DFT-r2SCAN gives trigonal NaZn₂ScS₄ [P3m1] a directionally averaged lattice thermal conductivity κ_l at 300 K for a monoisotopic composition (Peierls–Boltzmann equation, r2SCAN) of 5.89 W/m-K and a four-phonon scattering fraction for heat-carrying modes at 300 K from the Boltzmann transport equation with r2SCAN of 9 %.
DFT-r2SCAN gives hexagonal Ca₃Co(CN)₃ [P6₃/m] (temperature: 300) a directionally averaged lattice thermal conductivity κ_l at 300 K for a monoisotopic composition (Peierls–Boltzmann equation, r2SCAN) of 2.08 W/m-K, a fraction of the phonon thermal conductivity carried by interband tunneling at 300 K (r2SCAN BTE) of 19 % and a four-phonon scattering fraction for heat-carrying modes at 300 K from the Boltzmann transport equation with r2SCAN of 27 %.
DFT-r2SCAN gives zircon-type lutetium orthovanadate [I4₁/amd] a directionally averaged lattice thermal conductivity κ_l at 300 K for a monoisotopic composition (Peierls–Boltzmann equation, r2SCAN) of 6.87 W/m-K and a four-phonon scattering fraction for heat-carrying modes at 300 K from the Boltzmann transport equation with r2SCAN of 7 %.